Crystal & Symmetry & Theory & Result \\
\hline
Cd1 Hg2 S4 Zn1 & I-42m, tetragonal & r2SCAN meta-GGA & elastic modulus c11 78.9 GPa; elastic modulus c12 56.9 GPa; elastic modulus c13 56.6 GPa; elastic modulus c33 76.8 GPa; elastic modulus c44 27.0 GPa; elastic modulus c66 28.3 GPa \\
Cs4 P2 Se9 & C2/c, monoclinic & r2SCAN+rVV10 & elastic modulus c44 3.7 GPa; elastic modulus c55 8.4 GPa; elastic modulus c66 10.0 GPa; elastic modulus c15 0.5 GPa; elastic modulus c25 -0.2 GPa; elastic modulus c35 3.8 GPa \\
AgCrTeO6 & Cc & r2SCAN and HSE06 & elastic modulus c46 -2.5 GPa \\
Ru2Sb3P & Pm & r2SCAN meta-GGA & elastic modulus c44 60.1 GPa; elastic modulus c55 126 GPa; elastic modulus c66 107 GPa; elastic modulus c15 -2.4 GPa; elastic modulus c25 -2.3 GPa; elastic modulus c35 -9.4 GPa \\
C10H18MnN2O8 & P21/c, monoclinic & r2SCAN+rVV10 & elastic modulus c46 0.1 GPa \\
C1 Co3 Ge1 Sc1 & P6/mmm, hexagonal & r2SCAN meta-GGA & elastic modulus c11 359 GPa; elastic modulus c12 135 GPa; elastic modulus c13 107 GPa; elastic modulus c33 493 GPa; elastic modulus c44 80.7 GPa \\
C7H5Cl2NO & Cc, monoclinic & r2SCAN+rVV10 & elastic modulus c11 16.1 GPa; elastic modulus c12 10.0 GPa; elastic modulus c13 10.0 GPa; elastic modulus c22 31.3 GPa; elastic modulus c23 8.5 GPa; elastic modulus c33 17.4 GPa \\
Ga2 Hf2 Ti1 & P4/mbm, tetragonal & r2SCAN meta-GGA & elastic modulus c11 230 GPa; elastic modulus c12 66.9 GPa; elastic modulus c13 92.5 GPa; elastic modulus c33 187 GPa; elastic modulus c44 114 GPa; elastic modulus c66 91.6 GPa \\